simonite (TlHgAs$_3$S$_6$); r2SCAN meta-GGA; unit cell volume 1160 Å³; number of formula units Z 4; volume per atom 26.37 Å³
1T-titanium diselenide; rev-vdW-DF2; unit cell volume 64.19 Å³; number of formula units Z 1
C$_9$H$_{10}$N$_3$O$_9$Sm [P$\bar{1}$]; r2SCAN+rVV10; unit cell volume 641.9 Å³; number of formula units Z 2
BaRh$_2$Cd [R$\bar{3}$m]; DFT (PBEsol) (remark: doubtful: it relaxed to a cell whose proportions differ from the given one's by over 8%); unit cell volume (hexagonal axes) 297.2 Å³; number of formula units Z 3
ZrAuSn$_2$ [P4/mmm]; HSE06 hybrid DFT; unit cell volume 84.48 Å³; number of atoms in the cell 4; volume per atom 21.12 Å³
ScHgB [R$\bar{3}$m]; r2SCAN meta-GGA; unit cell volume (hexagonal axes) 288.5 Å³; number of formula units Z 6; volume per atom 16.03 Å³
In$_2$N [P6$_3$mc]; PET-OMAD-S (machine-learned potential); unit cell volume (Z = 2) 103.1 Å³
In4B [P4/mmm]; r2SCAN meta-GGA; unit cell volume (10 atoms) 232.1 Å³
Sr$_3$InPO$_3$ [P6$_3$/mmc]; r2SCAN+D4; unit cell volume 386.0 Å³; number of atoms in the cell 16
FePt2Pd [Pmmm]; PET-OMat-S (machine-learned potential); unit cell volume 56.88 Å³; number of formula units Z 1; volume per atom 14.22 Å³
ScMn$_2$ [Fd$\bar{3}$m]; r2SCAN meta-GGA (remark: doubtful: the run may have ended in a false, metastable or unconverged electronic or spin state); unit cell volume 339.1 Å³; number of formula units Z 8
Rb$_2$K$_2$Zn$_2$SiGe [Amm2]; HSE06 hybrid DFT; unit cell volume (16 atoms) 536.5 Å³
SnTaO$_3$ [C2]; r2SCAN meta-GGA; unit cell volume (Z = 4) 334.0 Å³
Sb2ScAlO6 [R3m]; PET-MAD-S 1.6 (machine-learned potential); unit cell volume (hexagonal axes, 30 atoms) 388.8 Å³; volume per atom 12.96 Å³
tantalum dioxide (TaO$_2$) [R$\bar{3}$m]; HSE06+D3(BJ); unit cell volume (hexagonal axes, 18 atoms) 215.7 Å³; volume per atom 11.98 Å³
TeI$_6$ [P$\bar{1}$]; r2SCAN+rVV10; unit cell volume (7 atoms) 321.9 Å³; volume per atom 45.98 Å³